First-principles data

MnO3Tm (space group Pnma, orthorhombic)
functional: r2SCAN+U
shear modulus: 79.8 GPa
Young's modulus: 209 GPa
Poisson ratio: 0.31
density: 8.20 g/cm³
hydrostatic bulk modulus: 183 GPa
universal anisotropy index: 0.25

IN3Rb2 (space group P4/mbm, tetragonal)
functional: r2SCAN+rVV10
shear modulus: 11.9 GPa
Young's modulus: 29.7 GPa
Poisson ratio: 0.25
density: 3.68 g/cm³
hydrostatic bulk modulus: 19.4 GPa
universal anisotropy index: 0.06

BCu2Pd6 (space group Fm-3m, cubic)
functional: r2SCAN
shear modulus: 44.4 GPa
Young's modulus: 122 GPa
Poisson ratio: 0.38
density: 10.4 g/cm³
hydrostatic bulk modulus: 171 GPa
universal anisotropy index: 0.19

CsN2 (space group Immm)
functional: r2SCAN
shear modulus: 8 GPa
Young's modulus: 21 GPa